Crystal & Symmetry & Theory & Result \\
\hline
ordered HfPtS1.5Se2.5 & Cm, No. 8 & HSE06+D3 & unit cell volume 534.7 Å³; number of atoms in the cell 24; volume per atom 22.28 Å³ \\
Mg3ZnSeS2Te & Fmm2, No. 42 & hybrid DFT (HSE06) & unit cell volume 1607 Å³; number of formula units Z 8; volume per atom 25.12 Å³ \\